When PaCoSn (F-43m) (temperature: 900, bands: hse06, carriers: holes, doping: 19) is calculated with strained cells' levels (r²SCAN, without spin-orbit coupling), the deformation potential E_def of the valence band is 0.5 eV. When BeCu2GeS4 (No. 82) (temperature: 600, bands: hse06, carriers: holes, doping: 19) is calculated with strained cells' levels (r²SCAN, without spin-orbit coupling), the deformation potential E_def of the valence band is 1.2 eV.